Simulation summary

Q: What does r2SCAN+rVV10 give for Ga2GeTe [P-4m2]?
A: The magnetic moment per formula unit is 0.00 μB.

Q: What does DFT-r2SCAN give for rhombohedral BrNSr₂ [R-3m]?
A: The magnetic moment per formula unit is 0.00 μB.

Q: What does DFT-HSE06 give for rhombohedral B₂GeNiO₆ [R-3]?
A: The magnetic moment per formula unit is 2.0 μB.

Task: estimate the DFT (LDA) result for cubic CoSn [Pm-3m].
Answer: magnetic moment per formula unit 0.41 μB

Task: estimate the DFT-r2SCAN result for tetragonal EuNNi [P4₂/mmc].
Answer: magnetic moment per formula unit 6.01 μB

Task: estimate the DFT-r2SCAN result for hexagonal AgS [P-6m2].
Answer: magnetic moment per formula unit 0.00 μB

Q: What does HSEsol give for rhombohedral CdMg₃Te₈ [R-3]?
A: The magnetic moment per formula unit is 0.00 μB.

Q: What does DFT-PBEsol give for HfTiV2O8 [Cmm2] (remark: another spin order may be lower)?
A: The magnetic moment per formula unit is 2.00 μB.